{"compound": "Be2SnGeAs4", "space_group": "I-4", "system": "dysprosium replacing tin", "method": "r²SCAN with HSE06 band edges", "remark": "4f levels left out", "acceptor ionization energy (-/0) [eV]": 0.03, "transition level ε(-/0) measured down from the CBM [eV]": 1.28}
{"compound": "YCo2Sb2", "space_group": "I4/mmm", "method": "r2SCAN", "Sb 5p orbital occupancy per atom": 3.6, "Sb 5p-band center vs. EF (occupied states) [eV]": -4.33}